Calculated properties

AmH$_6$IrNa in F$\bar{4}$3m; DFT-HSE06; theoretical direct band gap: 1.22 eV
Cd2SeS in R3m; HSE06+D3; theoretical direct band gap: 1.71 eV; crystallographic density D$_x$: 5.35 g/cm³; E$_{hull}$ (compound itself excluded from the hull): 9 meV/atom
antifluorite dilithium telluride; vdW-DF3-opt2; theoretical direct band gap: 3.17 eV
O$_6$P$_2$Pd in Pmna; DFT-HSE06; theoretical direct band gap: 4.06 eV; theoretical fundamental gap including spin–orbit effects: 3.92 eV
Co$_2$Eu$_3$H$_{12}$ in P$\bar{3}$m1; DFT-HSE06; theoretical direct band gap: 1.39 eV
potassium yttrium double sulfate in R$\bar{3}$; DFT-HSE06; theoretical direct band gap: 7.79 eV; theoretical fundamental gap including spin–orbit effects: 7.68 eV
EuSe in Pm-3m; DFT-HSE06; theoretical direct band gap: 0.71 eV
K2LiCuF6 in Fm-3m; DFT-HSE06; theoretical direct band gap: 4.03 eV
C$_{22}$H$_{24}$N$_2$O$_6$ in P$\bar{1}$; DFT-HSE06; theoretical direct band gap: 2.64 eV; theoretical fundamental gap including spin–orbit effects: 2.26 eV
Pb4SnTe5 in R-3m; DFT-HSE06; theoretical direct band gap: 0.92 eV; vs experimental value: Pb0.8Sn0.2Te (alloy, Fm-3m): band gap = 0.21 eV (300 K, p-type, near-surface region, from extrapolation of capacitance curve, electrolyte capacitance-voltage)
C$_{10}$H$_9$NO$_6$Zn in P$\bar{1}$; DFT-HSE06; theoretical direct band gap: 4.67 eV; theoretical fundamental gap including spin–orbit effects: 4.61 eV
Au$_3$O$_2$Rb$_7$ in I4/mmm; DFT-HSE06; theoretical direct band gap: 1.27 eV; theoretical fundamental gap including spin–orbit effects: 1.14 eV; theoretical min. direct gap (incl. SOC): 1.23 eV
AtBr$_5$K$_2$ in P$\bar{1}$; DFT-HSE06; theoretical direct band gap: 2.48 eV; theoretical fundamental gap including spin–orbit effects: 1.94 eV; theoretical min. direct gap (incl. SOC): 1.99 eV
Mn2TiO6 in C2/m; r²SCAN+U+rVV10; theoretical direct band gap: 2.63 eV
F$_6$NiRb$_4$ in R$\bar{3}$c; r²SCAN+U; theoretical direct band gap: 5.28 eV
LuCm(PO4)2 in I-4m2; DFT-HSE06; theoretical direct band gap: 7.20 eV; theoretical fundamental gap including spin–orbit effects: 6.14 eV
PbSr$_2$Te$_3$ in Immm; DFT-HSE06; theoretical direct band gap: 2.20 eV; theoretical fundamental gap including spin–orbit effects: 1.78 eV; theoretical min. direct gap (incl. SOC): 1.83 eV
LiNd3SiS7 in P63; DFT-HSE06 (remark: 4f levels left out); theoretical direct band gap: 2.85 eV
B1 lead monosulfide; DFT-HSE06; theoretical direct band gap: 0.87 eV; vs experimental value: smallest direct gap = 0.41 eV (rocksalt, 300 K)
Li$_6$Se$_6$U in R$\bar{3}$m; r²SCAN+rVV10; theoretical direct band gap: 0.59 eV; theoretical fundamental gap including spin–orbit effects: 0.42 eV
Ag$_3$P$_4$S$_{12}$Tl$_5$ in C2/c; DFT-HSE06; theoretical direct band gap: 2.60 eV; theoretical fundamental gap including spin–orbit effects: 2.44 eV; theoretical min. direct gap (incl. SOC): 2.49 eV
MnNaO$_8$Se$_2$ in C2/m; DFT-HSE06; theoretical direct band gap: 2.95 eV
C$_{18}$H$_{12}$BeN$_2$O$_2$S$_2$ in Aea2; DFT-HSE06; theoretical direct band gap: 3.19 eV; theoretical fundamental gap including spin–orbit effects: 3.11 eV
tetragonal lead(II) titanate; B3LYP (remark: it relaxed far from the starting structure); theoretical direct band gap: 4.40 eV